We ran r²SCAN+U on Cs2AgCeBr6 (Fm-3m) and found that its net magnetic moment μ is 0.10 Bohr magnetons per atom.
We ran r2SCAN on the Ti-V-Ir compound TiV₂Ir₅ (Pbam, orthorhombic) and found that its net magnetic moment μ is 0.11 Bohr magnetons per atom.
When SnB₂VO₆ (R3̄, rhombohedral) (-0.8% uniaxial deformation along [0001]) is calculated with r2SCAN, the net magnetic moment μ is 0.10 Bohr magnetons per atom.
When iron cobalt germanide (Fe₅Co₂Ge) (I4/mmm, tetragonal) is calculated with PBEsol, the net magnetic moment μ is 1.84 Bohr magnetons per atom.
When Hg₁₁RuTe₄S₈ (P1, triclinic) is calculated with r²SCAN+rVV10, the net magnetic moment μ is 0.00 Bohr magnetons per atom.
We ran r²SCAN+U+rVV10 on C10H16CoO10 (P-1) and found that its net magnetic moment μ is 0.08 Bohr magnetons per atom.
When CaNiRuB2 (Fdd2) is calculated with r2SCAN, the net magnetic moment μ is 0.00 Bohr magnetons per atom.
We ran r2SCAN on the Y-Sc-Mg compound YSc₄Mg₁₅ (P4/mmm, tetragonal) and found that its net magnetic moment μ is 0.00 Bohr magnetons per atom.
When Ag2GeSeS2 (Cmc21) is calculated with r2SCAN, the net magnetic moment μ is 0.00 Bohr magnetons per atom.
When La4Rh4O11 (Pm) is calculated with r2SCAN, the net magnetic moment μ is 0.00 Bohr magnetons per atom.
We ran r²SCAN+D4 on AsTe₂ (P2₁/c, monoclinic) and found that its net magnetic moment μ is 0.00 Bohr magnetons per atom.
We ran LDA (VWN) on the U-Au-Sn compound UAu₂Sn (R3̄m, rhombohedral) and found that its net magnetic moment μ is 0.00 Bohr magnetons per atom.
When silver zinc tin sulfide (Ag₂ZnSnS₄) (Pc, monoclinic) is calculated with r2SCAN, the net magnetic moment μ is 0.00 Bohr magnetons per atom.
We ran HSE06 on KPrO2 (R-3m) and found that its net magnetic moment μ is 0.50 Bohr magnetons per atom.
We ran MS1 on the Mn-Al compound MnAl (I4₁/amd, tetragonal) and found that its net magnetic moment μ is 1.44 Bohr magnetons per atom.
We ran r²SCAN+U on tetragonal spinel ZnMn₂O₄ and found that its net magnetic moment μ is 0.00 Bohr magnetons per atom.